Calculated properties

At the rVV10 level, GaIn3As2P2 (#25) shows a unit cell volume of 215.1 Å³, a number of formula units Z of 1 and a volume per atom of 26.89 Å³.

According to DFT (r2SCAN), BaSr3O8 (Pmm2) has a unit cell volume of 221.4 Å³, a number of formula units Z of 1 and a volume per atom of 18.45 Å³.